Pca21 ZrO2(100) on P-421m BaS3(001) by r2SCAN+rVV10 with HSE06 band edges → band offset VBM(ZrO2) − VBM(BaS3) -1.37 eV, band offset CBM(ZrO2) − CBM(BaS3) 1.68 eV
LiGaGe2N4 in I-42m, temperature: 300 by Boltzmann equation in PET-MAD, on a structure that the potential relaxed and DFT didn't → average κL at 300 K (MLIP, BTE) 72.84 W/m-K, MLIP-BTE lattice thermal conductivity κL in the best-conducting direction at 300 K 74.52 W/m-K, lattice contribution to the thermal conductivity at 300 K, minimized over direction (Boltzmann equation, ML interatomic potential) 69.48 W/m-K, lattice thermal conductivity anisotropy ratio κ_max/κ_min at 300 K (BTE, machine-learned potential) 1.07, direction-averaged LTC in the isotopically pure limit at 300 K (MLP-based phonon BTE) 82.76 W/m-K, MLIP-BTE average phonon linewidth normalized by frequency at 300 K 0.31 %
Cu3RbS2 in C2/m, conduction-band electrons by r2SCAN + spin-orbit coupling (remark: The undoped crystal's own electrons and holes change the coefficient by 10 μV/K or more up to 10¹⁸ per cm³ at 900 K, and the second set's often at heavier doping and lower temperature too. Those values hang on the gap, and on giving electrons and holes the same relaxation time. r2SCAN usually makes a gap too narrow. HSE06 gives these bands a gap of 1.54 eV) → Seebeck coefficient at 300 K and a carrier concentration of 1e+18 cm⁻³ -334 μV K⁻¹, Seebeck coefficient at 300 K and a carrier concentration of 1e+19 cm⁻³ -154 μV K⁻¹, Seebeck coefficient at 300 K and a carrier concentration of 1e+20 cm⁻³ -46 μV K⁻¹
AuZr in P4/nmm by r2SCAN → electron population outside the atomic regions per formula unit 0.08
Zr2TaC2 in C2/c by r2SCAN+SOC → electronic density of states near the Fermi level (within about 0.2 eV) 0.351 states/eV per atom
NiWP2 in P63/mmc by r2SCAN → interband ε2 at 3 eV 17, interband ε2 at 5 eV 12
Ga2IrBa in R-3m by LDA (remark: doubtful: it includes the strain energy of another functional's geometry) → ΔE relative to Cmcm 35.43 meV/atom
Nb5Si3 in Fmmm, Ga substituting for Si (9-fold site), 1 in 12 by SevenNet-0 (machine-learned potential) → ΔE_sub 0.99 eV
Cs3In2Cl9 in R-3c by r2SCAN+rVV10 → mean energy of the filled chlorine 3p states measured from the valence band edge -1.06 eV
In2Hf in Cmmm by r2SCAN → CIELAB lightness 81, CIELAB red-green coordinate a* 0.00, b* value 0.00, CIELAB chroma C* 0.00
Be12Nb in I4/mmm by r2SCAN → reflectivity for light of wavelength 450 nm 45 %, reflectivity for light of wavelength 550 nm 50 %, reflectivity for light of wavelength 633 nm 54 %, reflectivity for light of wavelength 650 nm 54 %
Au5Cr in Cmmm, neutral Cr on the Au site (CrAu) (site 2 of 3), in the gold-rich limit, using a cell of 24 atoms by HSE06 (remark: doubtful: it includes the strain energy of another functional's geometry) → energy of formation 0.58 eV
In4Zn2Y3 in C2/m by r2SCAN → Drude plasma energy ħΩ_p 4.00 eV, Fermi-surface rms average of vF 5.57 ×10⁵ m/s, bulk resistivity × electron mean free path 18.3 ×10⁻¹⁶ Ω m², lowest Drude plasma frequency 3.65 eV, maximum Drude plasma frequency 4.41 eV, ρ0λ along the best axis 15.3 ×10⁻¹⁶ Ω m²
non-crystalline As39Ge6Te55 by r2SCAN with HSE06's shift (remark: a learned potential made the glass; this method failed a lab check: Tauc gap, between like materials) → calculated optical band gap (Tauc) 0.683 eV
Au3ZrSc2 in P2/m by r2SCAN → density 11 g cm⁻³
ScLa3Rb4Se8 in R-3m by r2SCAN+rVV10 shifted to the HSE06 gap → no(589 nm) 2.51, refractive index at 589 nm for light polarized along c 2.32